Calculated properties

| crystal | space group | method | conventional cell volume [Å³] | number of formula units Z |
|---|---|---|---|---|
| Al3InN10Sc6 | Pm | PBEsol | 209.8 | 1 |
| Al2HfMgN4 | P2/m | r2SCAN | 77.28 | 1 |